Calculated properties

monoclinic CaCoN3 [C2/m]
functional: r²SCAN
pressure derivative of the band gap: -28.2 meV/GPa
computed band-gap deformation potential dE_g/d ln V: 1.56 eV
computed logarithmic volume derivative of the minimum direct bandgap: 1.68 eV
volume dependence of the magnetic moment, ∂ln m/∂ln V: 0.94
inverse volume compressibility: 55.1 GPa

monoclinic C10H16ClN [P2_1]
functional: r2SCAN+rVV10
pressure derivative of the band gap: -133 meV/GPa
computed band-gap deformation potential dE_g/d ln V: 1.33 eV
computed logarithmic volume derivative of the minimum direct bandgap: 1.33 eV
inverse volume compressibility: 10.0 GPa